[GGA-PBEsol] RhPt2Ga2 (P-3m1): unit cell volume (Z = 1) = 76.21 Å³
[LDA] orthorhombic ZrAg5Sn2 (Pmm2, orthorhombic): unit cell volume (8 atoms) = 146.8 Å³
[r²SCAN+rVV10] tetragonal Tl2MgCl4 (I4/mmm, tetragonal): unit cell volume (Z = 2) = 379.7 Å³
[PET-OMat-S (machine-learned potential)] cubic FeRhPdGa (F-43m, cubic): unit cell volume = 224.6 Å³, number of atoms in the cell = 16
[r²SCAN] orthorhombic Sc2InN3 (Pmmm, orthorhombic): unit cell volume = 142.8 Å³, number of formula units Z = 2
[r²SCAN] monoclinic ZnMnAl4Se8 (C2, monoclinic): unit cell volume (Z = 2) = 690.2 Å³, volume per atom = 24.65 Å³
[GGA-PBEsol] tetragonal Zn4TeSe2S (P-42m, tetragonal): unit cell volume (8 atoms) = 183.1 Å³
[HSE06] tetragonal Sr3Al2O6 (I-4, tetragonal): unit cell volume (44 atoms) = 711.0 Å³
[r²SCAN] tetragonal NaTbSe4 (P4/nbm, tetragonal): unit cell volume (Z = 2) = 291.8 Å³
[HSE06] orthorhombic CsYZnTe3 (Cmcm, orthorhombic): unit cell volume = 892.6 Å³, number of formula units Z = 4, volume per atom = 37.19 Å³
[MS1] rhombohedral Al2PSb (R3m, rhombohedral): unit cell volume (hexagonal axes) = 300.0 Å³, number of formula units Z = 3, volume per atom = 25.00 Å³
[BEEF-vdW] ScAgCuCd (F-43m): unit cell volume (16 atoms) = 296.8 Å³, volume per atom = 18.55 Å³